First-principles data

monoclinic Cu2S3Si in Cc, S self-interstitial (S_i) / r2SCAN with HSE06 band edges (remark: further charges may be stable) / zero phonon line (hole capture at charge -2): 1.77 eV / relaxation energy (hole capture at charge -2): 0.26 eV / mean phonon energy (hole capture at charge -2): 33 meV / lower bound on the Huang Rhys factor (hole capture at charge -2): 7.8 / classical barrier to nonradiative capture (hole capture at charge -2): 2.24 eV / emission peak if radiative (hole capture at charge -2): 1.52 eV
La3NOS2 in C2/m, N-on-S antisite defect (NS), 4i position, fractional coordinates 0.21, 0, 0.16 / r2SCAN with HSE06 band edges (remark: further charges may be stable) / zero phonon line (electron capture at charge 0): 1.99 eV / relaxation energy (electron capture at charge 0): 0.66 eV / mean phonon energy (electron capture at charge 0): 36 meV / lower bound on the Huang Rhys factor (electron capture at charge 0): 18.4 / emission peak if radiative (electron capture at charge 0): 1.33 eV
NbSe2Cl2 in P-1, O on Cl's site, site 2i at 0.16 0.99 0.78 / r2SCAN+rVV10 with HSE06 band edges / zero phonon line (hole capture at charge -1): 1.30 eV / relaxation energy (hole capture at charge -1): 0.45 eV / mean phonon energy (hole capture at charge -1): 29 meV / lower bound on the Huang Rhys factor (hole capture at charge -1): 15.9 / classical barrier to nonradiative capture (hole capture at charge -1): 0.39 eV / emission peak if radiative (hole capture at charge -1): 0.84 eV
B-ditantalum pentoxide, interstitial Cu atom (Cu_i) / HSE06 (remark: further charges may be stable) / zero phonon line (hole capture at charge +1): 2.56 eV / relaxation energy (hole capture at charge +1): 1.38 eV / mean phonon energy (hole capture at charge +1): 50 meV / lower bound on the Huang Rhys factor (hole capture at charge +1): 27.4 / classical barrier to nonradiative capture (hole capture at charge +1): 0.25 eV / emission peak if radiative (hole capture at charge +1): 1.18 eV
monoclinic zirconium(IV) oxide, interstitial Cu atom (Cu_i) / HSE06 (remark: further charges may be stable) / zero phonon line (electron capture at charge +2): 2.79 eV / relaxation energy (electron capture at charge +2): 1.50 eV / mean phonon energy (electron capture at charge +2): 61 meV / classical barrier to nonradiative capture (electron capture at charge +2): 0.28 eV / emission peak if radiative (electron capture at charge +2): 1.29 eV / emission width at 300 K (electron capture at charge +2): 0.78 eV
O6P2Pt in Pmna, C incorporated on the O sublattice (CO), Wyckoff position 4g (0.25, 0.35, 0.25) / r2SCAN with HSE06 band edges (remark: further charges may be stable) / zero phonon line (electron capture at charge 0): 2.40 eV / relaxation energy (electron capture at charge 0): 0.66 eV / mean phonon energy (electron capture at charge 0): 89 meV / lower bound on the Huang Rhys factor (electron capture at charge 0): 7.4 / classical barrier to nonradiative capture (electron capture at charge 0): 1.15 eV / emission peak if radiative (electron capture at charge 0): 1.74 eV
InAlP2 in I-42d, Al vacancy / r2SCAN with HSE06 band edges / zero phonon line (hole capture at charge -3): 1.60 eV / relaxation energy (hole capture at charge -3): 0.16 eV / mean phonon energy (hole capture at charge -3): 27 meV / emission peak if radiative (hole capture at charge -3): 1.44 eV
Al4O8Si in C2/m, Co incorporated on the Al sublattice (CoAl), 4i position, fractional coordinates 0.24, 0, 0.64 / r2SCAN with HSE06 band edges / zero phonon line (electron capture at charge +1): 5.55 eV / relaxation energy (electron capture at charge +1): 0.76 eV / mean phonon energy (electron capture at charge +1): 95 meV / lower bound on the Huang Rhys factor (electron capture at charge +1): 7.9 / classical barrier to nonradiative capture (electron capture at charge +1): 7.61 eV / emission peak if radiative (electron capture at charge +1): 4.80 eV
lanthanum bismuth sulfide La4Bi2S9 in Pnma, Bi-on-S antisite defect (BiS), Wyckoff position 4c at (0.44, 0.25, 0.21) / r2SCAN+rVV10 with HSE06 band edges (remark: further charges may be stable) / zero phonon line (hole capture at charge -1): 1.07 eV / relaxation energy (hole capture at charge -1): 0.38 eV / mean phonon energy (hole capture at charge -1): 24 meV / lower bound on the Huang Rhys factor (hole capture at charge -1): 16.1 / classical barrier to nonradiative capture (hole capture at charge -1): 0.30 eV / emission peak if radiative (hole capture at charge -1): 0.68 eV
magnesium ditantalate in Pbcn, Mg self-interstitial (Mg_i) / r2SCAN with HSE06 band edges (remark: further charges may be stable) / zero phonon line (hole capture at charge +1): 4.90 eV / mean phonon energy (hole capture at charge +1): 79 meV / emission peak if radiative (hole capture at charge +1): 4.11 eV
Hf3N2O3 in Cm, Hf self-interstitial (Hf_i) / r2SCAN with HSE06 band edges / zero phonon line (hole capture at charge +3): 2.59 eV / relaxation energy (hole capture at charge +3): 0.80 eV / mean phonon energy (hole capture at charge +3): 55 meV / lower bound on the Huang Rhys factor (hole capture at charge +3): 14.4 / classical barrier to nonradiative capture (hole capture at charge +3): 1.01 eV / emission peak if radiative (hole capture at charge +3): 1.79 eV
okayamalite (B2Ca2O7Si), vacancy on the Ca sublattice (VCa) / r2SCAN with HSE06 band edges / zero phonon line (electron capture at charge -1): 4.85 eV / relaxation energy (electron capture at charge -1): 1.34 eV / mean phonon energy (electron capture at charge -1): 98 meV / lower bound on the Huang Rhys factor (electron capture at charge -1): 13.7 / classical barrier to nonradiative capture (electron capture at charge -1): 2.29 eV / emission peak if radiative (electron capture at charge -1): 3.50 eV
celestine (strontium sulphate) in Pnma, N incorporated on the O sublattice (NO), on the 8d position, fractional coordinates 0.08, 0.02, 0.81 / r2SCAN with HSE06 band edges / zero phonon line (electron capture at charge 0): 5.37 eV / relaxation energy (electron capture at charge 0): 1.78 eV / mean phonon energy (electron capture at charge 0): 79 meV / emission peak if radiative (electron capture at charge 0): 3.59 eV / emission width at 300 K (electron capture at charge 0): 0.93 eV
orthorhombic yttrium(III) fluoride in Pnma, interstitial Li atom (Li_i) / r2SCAN with HSE06 band edges (remark: further charges may be stable) / zero phonon line (hole capture at charge 0): 9.05 eV / relaxation energy (hole capture at charge 0): 1.56 eV / mean phonon energy (hole capture at charge 0): 47 meV / lower bound on the Huang Rhys factor (hole capture at charge 0): 33.4 / classical barrier to nonradiative capture (hole capture at charge 0): 9.02 eV / emission peak if radiative (hole capture at charge 0): 7.50 eV
ordered Mg0.125Cd0.875Te in F-43m, vacancy on the Cd sublattice (VCd), 4b position, fractional coordinates 0.5, 0.5, 0.5 / r2SCAN+rVV10 with HSE06 band edges (remark: further charges may be stable) / zero phonon line (electron capture at charge -1): 1.03 eV / relaxation energy (electron capture at charge -1): 0.32 eV / mean phonon energy (electron capture at charge -1): 11 meV / lower bound on the Huang Rhys factor (electron capture at charge -1): 29.7 / classical barrier to nonradiative capture (electron capture at charge -1): 0.41 eV / emission peak if radiative (electron capture at charge -1): 0.72 eV
Na3O3Sb in I-43m, N incorporated on the O sublattice (NO) / r2SCAN with HSE06 band edges (remark: further charges may be stable) / zero phonon line (electron capture at charge 0): 2.17 eV / relaxation energy (electron capture at charge 0): 0.55 eV / mean phonon energy (electron capture at charge 0): 49 meV / lower bound on the Huang Rhys factor (electron capture at charge 0): 11.3 / classical barrier to nonradiative capture (electron capture at charge 0): 1.20 eV / emission peak if radiative (electron capture at charge 0): 1.62 eV
Cu2HgSe4Si in Pmn21, vacancy on the Si sublattice (VSi) / r2SCAN with HSE06 band edges (remark: further charges may be stable) / zero phonon line (electron capture at charge +2): 0.53 eV / relaxation energy (electron capture at charge +2): 0.31 eV / mean phonon energy (electron capture at charge +2): 16 meV / lower bound on the Huang Rhys factor (electron capture at charge +2): 19.0 / classical barrier to nonradiative capture (electron capture at charge +2): 0.04 eV
CsS4SiSm in P212121, vacancy on the Cs sublattice (VCs) / r2SCAN+rVV10 with HSE06 band edges (remark: further charges may be stable) / zero phonon line (electron capture at charge 0): 3.13 eV / relaxation energy (electron capture at charge 0): 1.20 eV / mean phonon energy (electron capture at charge 0): 27 meV / lower bound on the Huang Rhys factor (electron capture at charge 0): 44.0 / classical barrier to nonradiative capture (electron capture at charge 0): 0.78 eV / emission peak if radiative (electron capture at charge 0): 1.94 eV
cubic yttrium sesquioxide, C incorporated on the O sublattice (CO) / r2SCAN with HSE06 band edges (remark: further charges may be stable) / zero phonon line (hole capture at charge 0): 2.86 eV / relaxation energy (hole capture at charge 0): 1.56 eV / mean phonon energy (hole capture at charge 0): 31 meV / lower bound on the Huang Rhys factor (hole capture at charge 0): 50.9 / classical barrier to nonradiative capture (hole capture at charge 0): 0.27 eV / emission peak if radiative (hole capture at charge 0): 1.30 eV
Ga3O7P in R3m, vanadium incorporated on the Ga sublattice / r2SCAN with HSE06 band edges / zero phonon line (hole capture at charge 0): 3.11 eV / relaxation energy (hole capture at charge 0): 1.08 eV / mean phonon energy (hole capture at charge 0): 90 meV / lower bound on the Huang Rhys factor (hole capture at charge 0): 12.0 / emission peak if radiative (hole capture at charge 0): 2.02 eV
AsPSiZn in I212121, vacancy on the Si sublattice (VSi) / r2SCAN with HSE06 band edges (remark: further charges may be stable) / zero phonon line (hole capture at charge -2): 1.11 eV / relaxation energy (hole capture at charge -2): 0.12 eV / mean phonon energy (hole capture at charge -2): 26 meV / lower bound on the Huang Rhys factor (hole capture at charge -2): 4.6 / classical barrier to nonradiative capture (hole capture at charge -2): 2.04 eV / emission peak if radiative (hole capture at charge -2): 0.99 eV
Ga2Se2Te in I41md, N incorporated on the Te sublattice (NTe) / r2SCAN+rVV10 with HSE06 band edges / zero phonon line (electron capture at charge 0): 1.69 eV / relaxation energy (electron capture at charge 0): 0.37 eV / mean phonon energy (electron capture at charge 0): 39 meV / lower bound on the Huang Rhys factor (electron capture at charge 0): 9.5 / classical barrier to nonradiative capture (electron capture at charge 0): 1.16 eV / emission peak if radiative (electron capture at charge 0): 1.31 eV
tetragonal barium metatitanate in P4mm, vacancy on the O sublattice (VO), 1b position, fractional coordinates 0.5, 0.5, 0.04 / DD-RSH-CAM (remark: further charges may be stable; By its imaginary polar vibration the perfect crystal would distort at 0 K, and these numbers are for the undistorted form) / zero phonon line (hole capture at charge +1): 3.15 eV / relaxation energy (hole capture at charge +1): 1.04 eV / mean phonon energy (hole capture at charge +1): 89 meV / lower bound on the Huang Rhys factor (hole capture at charge +1): 11.7 / classical barrier to nonradiative capture (hole capture at charge +1): 1.08 eV / emission peak if radiative (hole capture at charge +1): 2.11 eV
Mg2S2SeZn in Cmc21, vacancy on the S sublattice (VS) / r2SCAN with HSE06 band edges / zero phonon line (hole capture at charge +1): 2.09 eV / relaxation energy (hole capture at charge +1): 1.20 eV / mean phonon energy (hole capture at charge +1): 23 meV / lower bound on the Huang Rhys factor (hole capture at charge +1): 53.1 / classical barrier to nonradiative capture (hole capture at charge +1): 0.17 eV / emission peak if radiative (hole capture at charge +1): 0.90 eV